Computed values

Crystal	Space group	Case	Theory	Remark	Result
InAl5P6	C222, No. 21	(001) biaxial strain, ε∥ = -2.25%, ε⊥ = 0	HSE06@PBE	-	theoretical direct band gap 2.317 eV
CaLaNi2In4	Amm2, No. 38	-	r2SCAN meta-GGA	-	unscreened free-carrier plasma energy ħω_p 3.43 eV; minimum unscreened ħω_p over polarizations 3.36 eV; energy of the lowest-lying plasmon 12.09 eV; αs (opaque sample) 43 %; fraction of daylight transmitted by a 10-nm-thick film 23 %; hyperbolic spectral bandwidth Δ(ħω) 0.00 eV
Hf2TlC MAX phase (10-10) surface	-	top layer Tl (out of Hf2Tl), then 2 Hf (out of Hf2Tl) and 2 C	r2SCAN meta-GGA	-	surface energy per unit area 1.8 J/m^2
Sc2Ru5AlSi2	P4/mbm, No. 127	-	r2SCAN meta-GGA	-	interband imaginary permittivity ε″ at 0.5 eV 51; interband imaginary permittivity ε″ at 0.75 eV 20; interband imaginary permittivity ε″ at 1 eV 19; interband imaginary permittivity ε″ at 1.25 eV 15; interband imaginary permittivity ε″ at 1.5 eV 12; interband imaginary permittivity ε″ at 2 eV 15
Pr3Re2N6	I4/mmm, No. 139	-	r2SCAN with the coupling to phonons	-	linear specific heat coefficient at the r2SCAN level 22.61 mJ/(mol K²)
cubic CdS(110)/Cu2S(101) interface	-	-	r2SCAN+rVV10	-	interface separation energy 0.70 J/m^2; shortest nearest-neighbor distance across the interface 2.22 Å; interface dipole 0.12 eV
Ag3Bi3NpS8	R-3m	-	r2SCAN meta-GGA	-	Nv at 300 K 1.2e+19 per cm³; energy separation to the next valence band of the same spin 0.42 eV; energy offset to the valence-band maximum of the other spin channel 0.33 eV
cubic BaSnO3	Pm-3m	Sn 3d5/2 core level	HSE06 hybrid DFT	-	EB measured from E_VBM 481.00 eV
Bi3TaO7	P-1, No. 2	Mn dopant on a Ta site, 1b position, fractional coordinates 0, 0, 0.5	r2SCAN with HSE06 band edges	further charges may be stable	luminescence band width at 300 K for capture of a hole by the defect with charge -2 0.64 eV
PbBi2F8	C2/m, No. 12	-	r2SCAN meta-GGA	-	electron m* at 18° relative to [10−1] 0.77 m₀; electron m* at 10° relative to [101] 1.4 m₀; effective electron mass in the b direction 5.7 m₀
UPuO4	R-3m, No. 166	-	r2SCAN+U	-	shortest U–O bond length 2.34 Å; shortest Pu–O bond length 2.35 Å
LaBiO2I2	P4mm, No. 99	-	r2SCAN+D3(BJ)	-	lowest optical phonon frequency at Γ (imaginary shown as negative) 18.31 1/cm
LiGd(CO3)2	C2/c	-	r2SCAN meta-GGA	-	width of the fully spin-polarized energy window below the VBM 0.14 eV; width of the fully spin-polarized energy window above the CBM 1.25 eV
Hg2SbOF6	Fd-3m, No. 227	-	r2SCAN+rVV10	-	formation energy from the elements -1.9 eV/atom
palladium(IV) oxide (PdO2)	R-3m, No. 166	-	r2SCAN+rVV10 shifted to the HSE06 gap	-	n(E ⊥ c) at 589 nm 3.14; refractive index for 589 nm light polarised parallel to the c-axis 2.39
C30H28N2O14Zn3	P-1, No. 2	-	r2SCAN+rVV10	-	average electron effective mass 33.00 m₀
ordered KI0.375Br0.5Cl0.125	R-3m, No. 166	-	HSE06 hybrid DFT	-	theoretical band-gap energy (incl. SOC) 4.79 eV
P6/mmm NbB2(10-11) on P4mm BaTiO3(100)	-	-	r2SCAN+rVV10	this method failed a lab check: work of separation	interface separation energy 1.57 J/m^2
TlIn5S8	Cm, No. 8	-	HSE06 hybrid DFT	-	theoretical smallest direct gap 2.62 eV; theoretical band-gap energy (incl. SOC) 2.56 eV; theoretical minimum direct band gap with spin-orbit coupling 2.61 eV
Sm3AuO6	P-1, No. 2	electron carriers	HSE06 hybrid DFT	-	max. power factor/τ (T = 300 K) 9.8 ×10¹⁰ W/(m K² s); max. power factor/τ (T = 600 K) 18 ×10¹⁰ W/(m K² s); max. power factor/τ (T = 900 K) 24 ×10¹⁰ W/(m K² s)
Zn5Ga2S8	I-4m2, No. 119	-	DFT (PBEsol)	without LO-TO splitting	maximum zone-center phonon frequency (no LO-TO splitting) 366 1/cm
rocksalt stannous sulfide	-	valence-band holes	r2SCAN + SOC	The undoped crystal's own electrons and holes change the coefficient by 10 μV/K or more up to 10¹⁹ per cm³ at 300 K, up to 10²⁰ at 600 K and up to 10²⁰ at 900 K, and the second set's often at heavier doping and lower temperature too. Those values, of which some even have their sign reversed, hang on the gap, and on giving electrons and holes the same relaxation time. r2SCAN usually makes a gap too narrow. HSE06 gives these bands a gap of 0.15 eV	Seebeck coefficient at 300 K and a carrier concentration of 1e+18 cm⁻³ 56 μV/K; Seebeck coefficient at 300 K and a carrier concentration of 1e+19 cm⁻³ 234 μV/K; Seebeck coefficient at 300 K and a carrier concentration of 1e+20 cm⁻³ 82 μV/K; Seebeck coefficient at 300 K and a carrier concentration of 1e+21 cm⁻³ 36 μV/K
Ga3Al5PAs7	Pm	+0.8% uniaxial strain along [001]	DFT (PBEsol)	-	reciprocal of the direction-averaged inverse hole effective mass 0.189 m₀; energy relative to the unstrained structure 0.531 meV per atom; longitudinal stress in uniaxial tension (+) or compression (−) 0.991 GPa
MgGeP2	P-4m2	-	HSE06 hybrid DFT	-	high-frequency dielectric constant 8.19; refractive index 2.86; birefringence 0.133; sub-bandgap reflectance 0.232; optical polarizability 14.8 Å³ per formula unit